DFT results

Compound & Symmetry & System & Functional & Remark & Result \\
\hline
Li6 Nb2 O11 Sr3 & Pmma & - & r2SCAN & - & constant-volume heat capacity at 50 K 51 J/(mol K); constant-volume heat capacity at 100 K 161 J/(mol K); constant-volume heat capacity at 200 K 334 J/(mol K); constant-volume heat capacity at 298 K 422 J/(mol K); constant-volume heat capacity at 600 K 510 J/(mol K); constant-volume heat capacity at 1000 K 535 J/(mol K) \\
Ni1 Y1 Zn1 & Pmma & - & r2SCAN & - & E above hull 15 meV per atom; cohesive energy (E_coh) 3.83 eV/atom; electronic DOS g(EF) 0.62 per eV per atom; bare linear specific-heat coefficient γb 4.41 mJ/(mol K²); density 6.60 g/cm³ \\
PaRuPt2 & P4/mmm & - & r2SCAN & - & E above hull 0.0 meV per atom; cohesive energy (E_coh) 6.94 eV/atom; electronic DOS g(EF) 0.82 per eV per atom; bare linear specific-heat coefficient γb 7.76 mJ/(mol K²); density 17.49 g/cm³; formation energy E_f calculated with spin–orbit coupling (SOC) -0.945 eV/atom \\
Au1 Mg1 O3 Y1 & R3m & - & PET-MAD, harmonic, on a structure that the potential relaxed and DFT didn't & - & upper-to-lower edge frequency ratio of the lowest phonon band gap (machine-learning potential, 1 if no gap) 1; ZPE (MLIP) 58.1 meV per atom; vibrational entropy at 298 K from a machine-learning potential 141.6 J/(mol K) \\
YSc2Al3N6 & P3m1 & - & PET-OMAD-S (machine-learned potential) & - & lowest optical phonon frequency at Γ (imaginary shown as negative) 102.7 1/cm; αV/3 (300 K) 9.332 10⁻⁶/K; Grüneisen constant γ at 300 K 1.969; heat capacity Cp at 300 K 228.2 J/(mol K); entropy (298.15 K) 192.8 J/(mol K) \\
As1 Nb2 P1 & R3m & - & PBEsol+DMFT & - & electronic specific heat coefficient 8.520 mJ/(mol K²) \\
Fe1 Ta1 Zr2 & P4mm & (110) facet, 4.4 Å film & PBEsol+DMFT & - & electronic specific heat coefficient 17.872 mJ/(mol K²) \\
Ni1 P1 Zr1 & P-6m2 & - & PBEsol+DMFT & - & electronic specific heat coefficient 4.731 mJ/(mol K²) \\
HfCrIr2 & P4/mmm & - & r2SCAN & - & E above hull 3 meV per atom; cohesive energy (E_coh) 6.71 eV/atom; electronic DOS g(EF) 0.44 per eV per atom; bare linear specific-heat coefficient γb 4.16 mJ/(mol K²); density 16.37 g/cm³; formation energy E_f calculated with spin–orbit coupling (SOC) -0.686 eV/atom \\
Ge1 P2 Sc4 & Cmcm & - & r2SCAN & - & E above hull 61 meV per atom; cohesive energy (E_coh) 5.10 eV/atom; electronic DOS g(EF) 0.41 per eV per atom; bare linear specific-heat coefficient γb 6.86 mJ/(mol K²); density 3.65 g/cm³ \\
Pb6MoO6(BO3)2 & Cmcm & - & r2SCAN+rVV10 & - & constant-volume heat capacity at 50 K 151 J/(mol K); constant-volume heat capacity at 100 K 246 J/(mol K); constant-volume heat capacity at 200 K 344 J/(mol K); constant-volume heat capacity at 298 K 401 J/(mol K); constant-volume heat capacity at 600 K 475 J/(mol K); constant-volume heat capacity at 1000 K 504 J/(mol K) \\
glassy Se91Ge9 & - & - & r2SCAN+rVV10 & a learned potential made the glass & S_vib(300 K) 5.26 k_B per atom; ZPVE 25.3 meV per atom \\